With PBEsol+DMFT, we obtain for a Pt₆Ni₅Al(100) slab in C2/m (film 6.5 angstroms in thickness) a largest long-lived d-shell local moment in the paramagnetic state of 0.632 Bohr magnetons, a maximum instantaneous local moment of a d shell of 1.073 Bohr magnetons and a quasiparticle mass enhancement factor m*/m_b of 2.808.
With r2SCAN+rVV10, we obtain for CsRbNaCl₃ in P2₁/m a nearest-neighbour Na–Cl distance of 2.71 Å, a nearest-neighbour Rb–Cl distance of 3.24 Å and a nearest-neighbour Cs–Cl distance of 3.44 Å.
Calculations on MnFeAl₄ in P4/mmm (j: 0.3, double counting: fixed, bands: r2scan, kelvin: 600) with r2SCAN+DMFT at 600 K with J = 0.3 eV and a fixed double counting yield a relative change in resistivity for a tenfold reduction in the assumed scattering rate of 65 %.
With HSE06, we obtain for C11H10Cl2N2 in Cc a theoretical min. direct gap of 3.75 eV and a theoretical band gap in the presence of spin-orbit coupling of 3.75 eV.
Calculations on L21 Fe₂TiGa with r²SCAN yield a g(E_F) of 1.41 per eV per atom.
Calculations on P-31c Ti6O(10-10) on P42/mnm IrO2(101) with r2SCAN+rVV10 yield an ideal work of separation (W_sep) of 6.55 J/m², a minimum interfacial distance of 1.89 Å and a junction contact potential of -2.12 eV.
Calculations on holes in KBBF (KBe₂(BO₃)F₂) in R3̄c with r2SCAN + spin-orbit coupling yield a maximum power factor divided by relaxation time at room temperature of 15 ×10¹⁰ W/(m K² s), a maximum power factor divided by relaxation time at 600 K of 22 ×10¹⁰ W/(m K² s) and a maximum power factor divided by relaxation time at 900 K of 25 ×10¹⁰ W/(m K² s).
Calculations on AuSbSe2 in R-3m with r2SCAN+rVV10 yield a mass density of 6.67 g/cm3.
Calculations on Zr₄NiCu in Cmmm with r²SCAN yield an average Bader volume of Zr of 18.1 Å3, an average Bader volume of Ni of 20.0 Å3 and an average Bader volume of Cu of 19.0 Å3.
Calculations on I4/mcm Cr5B3(001) on P4/nmm SnO(001) with r2SCAN+rVV10 (remark: this method failed a lab check: work of separation) yield an ideal work of separation (W_sep) of 1.72 J/m².
Calculations on Ta₈Ir in I4/mmm with r²SCAN yield a shear modulus G of 67.1 GPa, an elastic modulus (E) of 183 GPa, a Poisson ratio (ν) of 0.36, a mass density of 17.3 g/cm3, an incompressibility K of 222 GPa and an elastic anisotropy (universal index) of 0.09.
With r²SCAN, we obtain for cesium hexafluorostannate (Cs₂SnF₆) in P3̄m1 a square root of the per-axis mean-square displacement (MSD) of Cs at 298 K of 0.142 Å, a square root of the per-axis mean-square displacement (MSD) of Sn at 298 K of 0.117 Å and a square root of the per-axis mean-square displacement (MSD) of F at 298 K of 0.163 Å.
With r²SCAN, we obtain for MgNbTeO₆ in P3̄1c a theoretical band gap in the presence of spin-orbit coupling of 0.00 eV.
With r2SCAN with hybrid band edges, we obtain for the amorphous Nd₀.₉Hf₀.₁O₁.₅₅/GaN interface (remark: a learned potential made the glass; this method failed a lab check: barrier for electrons; 4f levels left out) a conduction band offset (barrier for electrons) of 1.78 eV.
With HSE06, we obtain for a Ti_La center in La₄₀O₆₀ glass (arithmetic mean over sites) (remark: this method failed its lab check; a learned potential made the glass) an effective Hubbard correlation energy U of the defect in the 0 charge state of 0.64 eV.
With r2SCAN + spin-orbit coupling, we obtain for MgInIO₆ in P3̄1c a r2SCAN-calculated gap including spin-orbit effects of 2.57 eV.
With PET-OMat-S (machine-learned potential), we obtain for InGaAsBi in P4̄m2 a C44 of 26.96 GPa, a Poisson's ratio (Voigt–Reuss–Hill average) of 0.285, a longitudinal wave velocity of the polycrystalline aggregate of 3.283 km s⁻¹, an aggregate shear-wave velocity V_S of 1.802 km s⁻¹ and a θ_D from elastic constants of 189.1 K.
With PBEsol+DMFT, we obtain for PtNi3 in R-3m (+4.5% shear strain between [1-100] and [0001]) a largest long-lived d-shell local moment in the paramagnetic state of 0.435 Bohr magnetons, a maximum instantaneous local moment of a d shell of 1.057 Bohr magnetons and a quasiparticle mass enhancement factor m*/m_b of 2.551.
Calculations on Ni₄Ga₃Al in R3 (without spin polarization) with r²SCAN yield a volume of 12.2 A^3/atom.
With r²SCAN, we obtain for C6H3Li2N3O7 in P21 a r²SCAN bandgap excluding SOC of 2.86 eV.
With PBEsol, we obtain for RbAg₂YCl₆ in R3̄ a Voigt–Reuss–Hill shear modulus of 5.20 GPa, a Hill-averaged Young's modulus of 13.97 GPa, a C11 of 26.12 GPa, a C12 of 13.74 GPa and a C13 of 8.93 GPa.
Calculations on CaTiGeO₅ in C2/c with r²SCAN yield a theoretical min. direct gap of 3.34 eV.
With r²SCAN, we obtain for HfTaPd₆ in P6₃/mmc a reflectivity for light of wavelength 450 nm of 60 %, a reflectivity for light of wavelength 550 nm of 61 %, a reflectivity for light of wavelength 633 nm of 57 % and a reflectivity for light of wavelength 650 nm of 56 %.
Calculations on TlHgIrCl₆ in P312 with r2SCAN + spin-orbit coupling yield a valence-band spin splitting of 460 meV and a conduction band spin-splitting energy of 220 meV.